1. Mo6VNb5 in Immm, no. 71: r²SCAN imaginary dielectric function ε2 (interband only) at 3 eV 20, imaginary dielectric function ε2 (interband only) at 5 eV 19